Crystal & Symmetry & Method & Remark & Net magnetic moment [μB per atom] \\
\hline
ordered GeTe$_{0.5}$Se$_{0.25}$S$_{0.25}$ & No. 1 & DFT (PBE) & - & 0.00 \\
Tl2HfBr6 & Fm-3m & r2SCAN+rVV10 & - & 0.00 \\
AgZn$_{5}$ & No. 65 & DFT (r2SCAN) & - & 0.00 \\
lanthanum sulfide iodide & No. 59 & r2SCAN+D4 & - & 0.00 \\
BaAc$_{2}$PtO$_{5}$ & No. 127 & DFT (r2SCAN) & - & 0.00 \\
KBaAs & No. 216 & r2SCAN+rVV10 & - & 0.00 \\
PbVO$_{4}$ & No. 147 & DFT (r2SCAN) & - & 0.00 \\
ScRh$_{3}$Ir$_{2}$ & No. 166 & DFT (r2SCAN) & - & 0.00 \\
Li$_{4}$ZnBeO$_{4}$ & No. 23 & DFT (r2SCAN) & - & 0.00 \\
KTl$_{2}$PdBr$_{5}$ & No. 123 & r2SCAN+rVV10 & - & 0.00 \\
Ho$_{3}$NbO$_{7}$ & No. 8 & DFT (PBE) & 4f moments left out & 0.00 \\
U$_{2}$Os$_{2}$C & No. 47 & DFT (r2SCAN) & - & 0.00 \\
germanium tetrafluoride & No. 141 & r2SCAN+rVV10 & - & 0.00 \\
SrAcMnFeO$_{6}$ & No. 216 & DFT (r2SCAN) & the magnetic order is undecided & 0.80 \\
NiIrF$_{6}$ & No. 148 & r2SCAN+U & - & 0.38 \\
CaSiF6 & R-3 & r2SCAN+U & - & 0.00 \\
Li$_{4}$TiS$_{4}$ & No. 121 & r2SCAN+rVV10 & - & 0.00 \\
SrBi2 & Cmcm & DFT (r2SCAN) & - & 0.00 \\
Mg$_{2}$VNi$_{3}$Sb$_{3}$ & No. 156 & DFT (PBE) & - & 0.00 \\
antifluorite magnesium germanide & No. 225 & HSEsol & - & 0.00 \\
ScTi$_{2}$Fe$_{2}$Si$_{3}$ & No. 63 & DFT (PBE) & - & 0.00 \\
ordered In$_{0.5}$Al$_{0.5}$P & No. 122 & r2SCANh & - & 0.00 \\
NiGeSe & No. 29 & r2SCAN+rVV10 & - & 0.00 \\
CsNaBaO2 & P-3m1 & rev-vdW-DF2 & - & 0.00 \\